Calculated properties

* Ge5S2Se2Te (space group R3m): r2SCAN meta-GGA formation energy -0.1 eV/atom
* Ag₅ZnAl (space group #63): r2SCAN meta-GGA formation energy 0.0 eV/atom